First-principles data

Compound	Symmetry	Method	Result
TlAgZrSeS2	P21/m	r²SCAN shifted to the HSE06 gap	n (λ = 589 nm, E at 4° to a) 3.07; refractive index along the b axis at 589 nm 3.38; refractive index approximately perpendicular to (001) at a wavelength of 589 nm 3.60
K2TlUBr6	C2/m	r²SCAN+U shifted to the HSE06 gap	n (λ = 589 nm, E at 16° to a) 1.83; refractive index along the b axis at 589 nm 1.83; n (λ = 589 nm, E at 18° to c) 1.86
C18H12Br2N2Pd	#2	r²SCAN+rVV10 shifted to the HSE06 gap	RI at 589 nm (vibration direction 29° from b) 1.74; n (λ = 589 nm, E at 27° to a) 2.34; n (λ = 589 nm, E at 36° to c) 2.58
CsAgP2O6	#14	r²SCAN shifted to the HSE06 gap	n (λ = 589 nm, E at 9° to c) 1.62; refractive index along the b axis at 589 nm 1.62; index of refraction at 589 nm approximately perpendicular to the bc-plane 1.64
K2CdTe2	#72	r²SCAN+rVV10 shifted to the HSE06 gap	na(589 nm) 2.36; refractive index along the b axis at 589 nm 2.38; refractive index along the c axis at 589 nm 2.47
Ba2Ca2SbAsO	#107	r²SCAN+rVV10 shifted to the HSE06 gap	ordinary refractive index at 589 nm 3.01; refractive index along the c axis at 589 nm 3.06
SrN2Br2	C2/m	r²SCAN+rVV10 shifted to the HSE06 gap	n (λ = 589 nm, E at 35° to c) 1.57; refractive index along the b axis at 589 nm 1.60; n (λ = 589 nm, E at 26° to a) 1.64
Rb3K2CuAs2	#166	r²SCAN+rVV10 shifted to the HSE06 gap	ordinary refractive index at 589 nm 2.69; refractive index along the c axis at 589 nm 3.24